At the r2SCAN meta-GGA level, LaMgPdSi2 (I-4m2) shows an EFG tensor eigenvalue Vzz for Si of -2.28 ×10²¹ V/m² and a Si quadrupolar asymmetry parameter ηQ of 0.73.

At the r2SCAN meta-GGA level, Ag2Pd6S (Fm-3m) shows an EFG tensor eigenvalue Vzz for Ag of 0.00 ×10²¹ V/m² and an EFG tensor eigenvalue Vzz for S of 0.00 ×10²¹ V/m².

At the r2SCAN meta-GGA level, NaScB2O5 (P21/c) shows an EFG tensor eigenvalue Vzz for Na of -1.48 ×10²¹ V/m², a Na quadrupolar asymmetry parameter ηQ of 0.32, an abs(CQ) for Na of 3.72 MHz, a maximum sodium nuclear quadrupole resonance (NQR) frequency of 1.89 MHz, an EFG tensor eigenvalue Vzz for Sc of 2.32 ×10²¹ V/m² and a Sc quadrupolar asymmetry parameter ηQ of 0.58.

According to r2SCAN meta-GGA, Zn4TiY (F-43m) has an EFG tensor eigenvalue Vzz for Y of 0.00 ×10²¹ V/m², an EFG tensor eigenvalue Vzz for Ti of 0.00 ×10²¹ V/m², an EFG tensor eigenvalue Vzz for Zn of 2.68 ×10²¹ V/m², a Zn quadrupolar asymmetry parameter ηQ of 0.00, an abs(CQ) for Zn of 7.90 MHz and a maximum zinc nuclear quadrupole resonance (NQR) frequency of 2.37 MHz.

According to r²SCAN+rVV10, MgLa3N (Cmmm) has an EFG tensor eigenvalue Vzz for Mg of 0.68 ×10²¹ V/m², a Mg quadrupolar asymmetry parameter ηQ of 0.24, an abs(CQ) for Mg of 3.25 MHz, a maximum magnesium nuclear quadrupole resonance (NQR) frequency of 0.965 MHz, an EFG tensor eigenvalue Vzz for N of 0.16 ×10²¹ V/m² and a N quadrupolar asymmetry parameter ηQ of 0.32.

According to r²SCAN+rVV10, AgSbH2F8 (P-1) has an EFG tensor eigenvalue Vzz for Ag of 5.15 ×10²¹ V/m², an Ag quadrupolar asymmetry parameter ηQ of 0.95, an EFG tensor eigenvalue Vzz for Sb of -7.89 ×10²¹ V/m², a Sb quadrupolar asymmetry parameter ηQ of 0.96, an abs(CQ) for Sb of 104 MHz and a maximum antimony nuclear quadrupole resonance (NQR) frequency of 27.6 MHz.

At the r²SCAN+rVV10 level, SnTl2MnPo4 (I-42m) shows an EFG tensor eigenvalue Vzz for Sn of 1.22 ×10²¹ V/m², a Sn quadrupolar asymmetry parameter ηQ of 0.00, an EFG tensor eigenvalue Vzz for Po of 95.6 ×10²¹ V/m² and a Po quadrupolar asymmetry parameter ηQ of 0.09.

According to r²SCAN+rVV10, InCa11Sb9 (Iba2) has an EFG tensor eigenvalue Vzz for In of -6.91 ×10²¹ V/m², an In quadrupolar asymmetry parameter ηQ of 0.67, an abs(CQ) for In of 129 MHz and a maximum indium nuclear quadrupole resonance (NQR) frequency of 20.7 MHz.

At the r2SCAN meta-GGA level, Be3RaO4 (P-62c) shows an EFG tensor eigenvalue Vzz for Ra of -22.0 ×10²¹ V/m² and a Ra quadrupolar asymmetry parameter ηQ of 0.00.

At the r2SCAN meta-GGA level, WNb2B2 (P4/mbm) shows an EFG tensor eigenvalue Vzz for Nb of -3.83 ×10²¹ V/m², a Nb quadrupolar asymmetry parameter ηQ of 0.62, an abs(CQ) for Nb of 29.6 MHz, a maximum niobium nuclear quadrupole resonance (NQR) frequency of 4.78 MHz, an EFG tensor eigenvalue Vzz for W of 4.13 ×10²¹ V/m² and a W quadrupolar asymmetry parameter ηQ of 0.00.

According to r2SCAN meta-GGA, CoSi4 (P3121) has an EFG tensor eigenvalue Vzz for Co of -1.96 ×10²¹ V/m², a Co quadrupolar asymmetry parameter ηQ of 0.74, an abs(CQ) for Co of 19.9 MHz and a maximum cobalt nuclear quadrupole resonance (NQR) frequency of 4.03 MHz.

At the r2SCAN meta-GGA level, LaKO2 (R-3m) shows an EFG tensor eigenvalue Vzz for K of -2.07 ×10²¹ V/m², a K quadrupolar asymmetry parameter ηQ of 0.00, an abs(CQ) for K of 3.01 MHz, a maximum potassium nuclear quadrupole resonance (NQR) frequency of 1.51 MHz, an EFG tensor eigenvalue Vzz for La of 18.4 ×10²¹ V/m² and a La quadrupolar asymmetry parameter ηQ of 0.00.